According to r2SCAN, KCu4(PO4)3 in P-1 has a total magnetic moment of 0.00 μB per formula unit.
According to r²SCAN+U+rVV10, Cu₃O₄ in P1̄ has a total magnetic moment of 0.00 μB per formula unit.
At the r²SCAN+U level, Cu₂MnZr₈(PO₄)₁₂ in P1̄ shows a total magnetic moment of 5.00 μB per formula unit.
At the HSEsol level, Y₂TiIn₂ in Immm (remark: another spin order may be lower) shows a total magnetic moment of 2.21 μB per formula unit.
At the rev-vdW-DF2 level, Fe₅Co₂Pd₃ in P4/mmm (remark: another spin order may be lower) shows a total magnetic moment of 18.56 μB per formula unit.
At the HSE06 level, Sr₅Al₆O₁₄ in Cmc2₁ shows a total magnetic moment of 0.00 μB per formula unit.
At the r2SCAN level, V₄SiTe₄Se₄ in F4̄3m shows a total magnetic moment of 7.85 μB per formula unit.
At the r²SCAN+U level, HfTi₃O₅ in P2₁ shows a total magnetic moment of 0.00 μB per formula unit.
At the HSE06 level, CuGaSiSe₄ in I4̄ shows a total magnetic moment of 0.00 μB per formula unit.
At the r2SCAN level, CsMgNbO4 in F-43m shows a total magnetic moment of 0.00 μB per formula unit.
According to r2SCAN, ScAl2Cr3S8 in R-3m has a total magnetic moment of 10.62 μB per formula unit.
According to r²SCAN+rVV10, Rb₃YPu₂Se₆ in C2/m has a total magnetic moment of 0.00 μB per formula unit.
At the HSEsol level, molybdenum tribromide (MoBr₃) in Pm3̄m (remark: not the ground state; doubtful: the result may owe much to the strain of another method's geometry) shows a total magnetic moment of 3.00 μB per formula unit.
At the OFR2 level, ζ-Mn2N in Pbcn (remark: other calculations of this phase find no net moment) shows a total magnetic moment of 4.58 μB per formula unit.
According to r2SCAN, silicon disulfide (SiS₂) in I2₁3 has a total magnetic moment of 0.00 μB per formula unit.
According to GAM, Mn4STe3 in R3m (remark: not the ground state) has a total magnetic moment of 20.00 μB per formula unit.
At the r2SCAN level, Li₅AsSe in P4/mmm shows a total magnetic moment of 0.00 μB per formula unit.
At the r2SCAN level, GeNb2O5 in P-1 (remark: the magnetic order is undecided) shows a total magnetic moment of 0.1 μB per formula unit.
At the r²SCAN+rVV10 level, MgCl₂·H₂O in Pnma shows a total magnetic moment of 0.00 μB per formula unit.
At the r²SCAN+rVV10 level, Tl₂Ag₂TiTe₄ in P4₂/mcm shows a total magnetic moment of 0.00 μB per formula unit.
At the vdW-DF-cx level, FeCo₂Pd in P4mm (remark: another spin order may be lower) shows a total magnetic moment of 6.37 μB per formula unit.
According to r2SCAN, Li₃NpSe₄ in P2/c has a total magnetic moment of 0.00 μB per formula unit.
According to r²SCAN+rVV10, Al2Zr3P8O24F10 in P-1 has a total magnetic moment of 0.00 μB per formula unit.
At the PBE level, KTl₂MoF₆ in Fm3̄m shows a total magnetic moment of 0.00 μB per formula unit.